Calculated properties

C26H20Eu2N4O18 (P-1, #2) by r²SCAN+rVV10 → effective mass of holes at 15° to the b-axis 20 m_0, hole effective mass at 19° from the c axis 36 m_0
melilite-type Be2La2GeO7 by r2SCAN → valence-band hole effective mass within the ab plane 2.7 m_0, effective hole mass along the crystallographic c axis 2.9 m_0
CaAcTcN4 (P21/m) by r2SCAN → m*h,b 0.77 m_0, mh at 2° to [100] 5.4 m_0, hole effective mass at 2° from the c* axis 26 m_0
InPO3 (P-421c, #114) by r²SCAN+rVV10 → valence-band hole effective mass within the ab plane 0.89 m_0, effective hole mass along the crystallographic c axis 5.2 m_0
AlSO5H (C2/c, #15) by r2SCAN → effective hole mass along a direction tilted 9° from the normal to the b–c plane 1.5 m_0, hole effective mass at 9° from the c axis 4.4 m_0, m*h,b 5.2 m_0
C22H40N14S4 (P-1, #2) by r²SCAN+rVV10 → mh at 9° to [100] 5.0 m_0, hole effective mass mh* at 20° to the [01−1] axis 11 m_0, effective mass of holes at 24° to the b-axis 44 m_0
C20H20N10NiO2S4 (P-1, #2) by r²SCAN+rVV10 → mh at 6° to [100] 44 m_0
KLiPbSe2 (C2/m) by r²SCAN+rVV10 → effective hole mass along a direction tilted 3° from the normal to the b–c plane 1.5 m_0, m*h,b 1.7 m_0, hole effective mass at 3° from the c axis 4.1 m_0
BaCo2P2O8 (P-3, #147) by r²SCAN+U → valence-band hole effective mass within the ab plane 41 m_0, effective hole mass along the crystallographic c axis 14 m_0
Cd2MgCs2Te4 (C2/m, #12) by r²SCAN+rVV10 → hole effective mass at 17° from the c axis 0.43 m_0, effective hole mass along a direction tilted 17° from the normal to the b–c plane 1.5 m_0, m*h,b 8.1 m_0
V3SrNa2O9 (P21/c, #14) by r²SCAN+U → mh at 2° to [100] 15 m_0
La2OTe2 (Ibam, #72) by r²SCAN+rVV10 → effective hole mass along the crystallographic c axis 0.23 m_0, effective hole mass parallel to a 1.1 m_0, m*h,b 1.3 m_0
Mo2MnO8 (P-1, #2) by r²SCAN+U+rVV10 → hole effective mass at 21° from the normal to the ac plane 2.6 m_0, hole effective mass mh* at 4° to the [111] axis 3.4 m_0, hole effective mass mh* at 23° to the [10−1] axis 46 m_0
NH4PO2N2H4 (P21/c) by r²SCAN+rVV10 → mh at 19° to [100] 4.4 m_0, hole effective mass at 19° from the c* axis 6.0 m_0, m*h,b 20 m_0
C13H12CuN2O8 (P-1, #2) by r²SCAN+rVV10 → hole effective mass along [011] 36 m_0
ScMgLiF6 (P42nm, #102) by r2SCAN → valence-band hole effective mass within the ab plane 3.5 m_0, effective hole mass along the crystallographic c axis 4.2 m_0
TcY3K3O8 (R-3m, #166) by r2SCAN → valence-band hole effective mass within the ab plane 2.4 m_0, effective hole mass along the crystallographic c axis 7.0 m_0
C15H14N3O2Pd (P-1, #2) by r²SCAN+rVV10 → hole effective mass mh* at 2° to the [101] axis 4.3 m_0, effective hole mass along a direction tilted 31° from the normal to the b–c plane 28 m_0
In2CrF5 (C2/m) by r²SCAN+U+rVV10 → hole effective mass at 22° from the c* axis 0.59 m_0, hole effective mass mh* at 3° to the [10−1] axis 2.3 m_0, m*h,b 4.9 m_0
FePbIO6 (P312, #149) by r2SCAN → valence-band hole effective mass within the ab plane 2.5 m_0, effective hole mass along the crystallographic c axis 1.5 m_0
Sr2GaCmO5 (Fmmm, #69) by r2SCAN → m*h,b 0.89 m_0, effective hole mass parallel to a 7.2 m_0
IrBiCa2O8 (Cmmm, #65) by r2SCAN → effective hole mass parallel to a 1.6 m_0, effective hole mass along the crystallographic c axis 2.0 m_0, m*h,b 10 m_0
CrSeI (Cmcm, #63) by r²SCAN+rVV10 → effective hole mass along the crystallographic c axis 0.14 m_0, effective hole mass parallel to a 1.1 m_0, m*h,b 2.5 m_0
CsSb2F7 (C2/c, #15) by r2SCAN → hole effective mass at 3° from the c axis 2.8 m_0, m*h,b 8.8 m_0, effective hole mass along a direction tilted 3° from the normal to the b–c plane 24 m_0
SnHfMnO6 (P42nm, #102) by r²SCAN+U → valence-band hole effective mass within the ab plane 1.8 m_0, effective hole mass along the crystallographic c axis 2.0 m_0
Ag2LiCsBr4 (I222, #23) by r²SCAN+rVV10 → m*h,b 0.65 m_0, effective hole mass parallel to a 0.78 m_0, effective hole mass along the crystallographic c axis 1.0 m_0
C8H6BCl2N (P-1) by r²SCAN+rVV10 → mh at 9° to [100] 5.3 m_0, effective mass of holes at 8° to the b-axis 9.2 m_0
Mg2CdPuO6 (R3) by r2SCAN → valence-band hole effective mass within the ab plane 3.8 m_0, effective hole mass along the crystallographic c axis 12 m_0
C13H14N2 (P-1, #2) by r²SCAN+rVV10 → hole effective mass mh* at 22° to the [110] axis 4.2 m_0, hole effective mass mh* at 13° to the [011] axis 5.8 m_0, hole effective mass mh* at 16° to the [1−11] axis 13 m_0
Na3Eu2B3O9 (Amm2, #38) by r2SCAN → effective hole mass along the crystallographic c axis 8.3 m_0, effective hole mass parallel to a 9.3 m_0
InCoTlCl6 (C2, #5) by r²SCAN+U+rVV10 → hole effective mass at 13° from the c* axis 0.81 m_0, mh at 13° to [100] 1.7 m_0, m*h,b 1.8 m_0
zinc selenite (ZnSeO3) (Pnma, #62) by r2SCAN → m*h,b 1.9 m_0, effective hole mass along the crystallographic c axis 3.1 m_0, effective hole mass parallel to a 3.8 m_0